Calculated properties

Cu$_{2}$MoSe$_{4}$ in P$\bar{4}$2m, no. 111 / r2SCAN+rVV10 with HSE06 band edges / depth of the n-type pinning level below E$_{C}$ -0.44 eV
ordered Mg$_{0.8}$Hg$_{0.2}$S in R3m, no. 160 / r2SCAN with HSE06 band edges / depth of the n-type pinning level below E$_{C}$ 0.13 eV